Calculated properties

PET-MAD-S 1.6 (machine-learned potential) run on monoclinic tungsten titanium oxide (WTi3O8) [No. 10] finished: unit-cell volume = 127.5 Å³, number of atoms in the cell = 12
DFT (r2SCAN) run on rhombohedral lutetium oxide (Lu2O3) [No. 167] finished: unit-cell volume (hexagonal axes, 30 atoms) = 407.7 Å³, volume per atom = 13.59 Å³
DFT-PBEsol run on A15 Ta finished: cell volume V (8 atoms) = 145.1 Å³
DFT (r2SCAN) run on tetragonal AgSbSeTe [No. 119] finished: volume of the unit cell (Z = 4) = 414.5 Å³
DFT (r2SCAN) run on alpha-GeTe finished: unit cell volume (hexagonal axes, Z = 3) = 167.9 Å³
DFT-PBEsol run on rhombohedral AuC4Cs3N4 [No. 161] finished: volume of the unit cell (hexagonal axes, 72 atoms) = 1783 Å³, volume per atom = 24.77 Å³
rev-vdW-DF2 run on monoclinic cobalt nickel bromide (CoNiBr4) [No. 12] finished: unit cell volume = 279.5 Å³, number of atoms in the cell = 12, volume per atom = 23.29 Å³
DFT-PBEsol run on trigonal titanium tantalum carbide (TiTa3C2) [No. 156] finished: cell volume V (6 atoms) = 80.34 Å³